Calculated properties

| Formula | Space group | System | Theory | Surface energy per unit area [J/m^2] |
|---|---|---|---|---|
| Ba2CaGe2N2 | P21/m | (011) surface | r²SCAN | 0.7 |
| PrPtAl(001) surface | No. 62 | Pr termination above Pt | r²SCAN | 1.4 |